Simulation summary

CuBeO₂ [P4₂/mmc, no. 131], temperature: 300, grain: 20; Boltzmann equation in r2SCAN+U; mean fractional linewidth ⟨Γ/ω⟩ at T = 300 K from the r2SCAN+U phonon Boltzmann equation: 0.47 %; proportion of κ_lat due to intermode phonon tunnelling at 300 K (Boltzmann transport, r²SCAN+U): 0.44 %